Calculated properties

| Crystal | Symmetry | Case | Method | Lattice thermal conductivity within one 100 nm grain (a) [W/(m K)] | Lattice thermal conductivity within one 100 nm grain (b) [W/(m K)] | Lattice thermal conductivity within one 100 nm grain (c) [W/(m K)] |
|---|---|---|---|---|---|---|
| indium monosulfide (InS) | P6₃/mmc, no. 194 | 600 K | r2SCAN+rVV10 | 4.1 | 4.1 | 0.60 |